r2SCAN+U shifted to the HSE06 gap predicts that CrNb2O6 (C2/c) has a refractive index n (λ → ∞) of 2.24, an optical permittivity ε_opt of 5.03, a 589 nm refractive index of 2.37, a birefringence Δn at long wavelengths of 0.159, a birefringence Δn at 589 nm of 0.257 and an Abbe number (ν_d) of 9.2.
DFT-r2SCAN gives Ca2LaPt2 (P21/m) an electronic density of states at the Fermi level N(E_F) of 0.44 per eV per atom.
linear response in r2SCAN gives Zr8ON7 (Fm-3m) an EPC constant λ of 0.81.
DFT-HSE06 predicts that MgAlGaSnAs4 (I-4) has a lowest Γ-point phonon frequency excluding acoustic modes (imaginary reported as negative) of 76.98 1/cm.